tetragonal Mg15BeSn16P32 [P-4] / r2SCANh / conventional cell volume (64 atoms) 1569 Å³